Ni₈LiCu₃ (No. 164) | PBEsol+DMFT | electronic heat capacity coefficient γ 157.6 mJ/(mol K²)
RhSn₂ (No. 225) | PBEsol+DMFT | electronic heat capacity coefficient γ 2.751 mJ/(mol K²)
Rh8InGaAl6 (I4/mmm) | PBEsol+DMFT | electronic heat capacity coefficient γ 12.40 mJ/(mol K²)
Ta₂TiN₃ (No. 38) | PBEsol+DMFT | electronic heat capacity coefficient γ 7.962 mJ/(mol K²)